Calculated properties

In5Sb (Cmmm) / r²SCAN / nearest neighbours (In–In): 3.05 Å / nearest neighbours (In–Sb): 3.05 Å
Rb2CoMnBr6 (P-1) / r2SCAN+U+rVV10 / nearest neighbours (Co–Br): 2.59 Å / nearest neighbours (Mn–Br): 2.66 Å / nearest neighbours (Rb–Br): 3.45 Å
PaF5 (I4/m) / r2SCAN+rVV10 / nearest neighbours (Pa–F): 2.05 Å
Sr4CaYCu4Co2O14 (C2/m) / r2SCAN+U / nearest neighbours (Co–O): 1.81 Å / nearest neighbours (Cu–O): 1.90 Å / nearest neighbours (Y–O): 2.38 Å / nearest neighbours (Sr–O): 2.39 Å / nearest neighbours (Ca–O): 2.42 Å
TlPb2YBr8 (P2/m) / r2SCAN+rVV10 / nearest neighbours (Y–Br): 2.79 Å / nearest neighbours (Pb–Br): 2.94 Å / nearest neighbours (Tl–Br): 3.19 Å
Ti4AuIn (Cmmm) / r²SCAN / nearest neighbours (Au–In): 2.83 Å / nearest neighbours (Ti–Ti): 2.83 Å
LiTa6O15 (Pmc21) / r²SCAN / nearest neighbours (Ta–O): 1.85 Å / nearest neighbours (Li–O): 1.98 Å
Li3Pu3VS8 (R-3m) / r²SCAN / nearest neighbours (V–S): 2.50 Å / nearest neighbours (Li–S): 2.69 Å / nearest neighbours (Pu–S): 2.74 Å
C9H12ClN3O3Zn (P-1) / r2SCAN+rVV10 / nearest neighbours (H–O): 0.97 Å / nearest neighbours (N–H): 1.02 Å / nearest neighbours (H–C): 1.08 Å / nearest neighbours (C–O): 1.26 Å / nearest neighbours (N–C): 1.29 Å / nearest neighbours (C–C): 1.38 Å
Rb4TlF5 (I4) / r²SCAN / nearest neighbours (Tl–F): 2.42 Å / nearest neighbours (Rb–F): 2.80 Å
CsCuCdS2 (Cmme) / r2SCAN+rVV10 / nearest neighbours (Cu–S): 2.14 Å / nearest neighbours (Cd–S): 2.58 Å / nearest neighbours (Cs–S): 3.51 Å
Y6C2PSe3 (C2/m) / r²SCAN / nearest neighbours (Y–C): 2.52 Å / nearest neighbours (Y–P): 2.74 Å / nearest neighbours (Y–Se): 2.84 Å
SrCaZrTiO6 (F-43m) / r²SCAN / nearest neighbours (Ti–O): 1.94 Å / nearest neighbours (Zr–O): 2.06 Å / nearest neighbours (Ca–O): 2.83 Å / nearest neighbours (Sr–O): 2.83 Å
Sc3Hf5N8 (R-3m) / r²SCAN / nearest neighbours (Hf–N): 2.24 Å / nearest neighbours (Sc–N): 2.27 Å
NiMn2N2 (I4/mmm) / r²SCAN / nearest neighbours (Ni–N): 1.87 Å / nearest neighbours (Mn–N): 2.03 Å
Sr3La3ScSe8 (R-3m) / r2SCAN+rVV10 / nearest neighbours (Sc–Se): 2.80 Å / nearest neighbours (La–Se): 3.02 Å / nearest neighbours (Sr–Se): 3.05 Å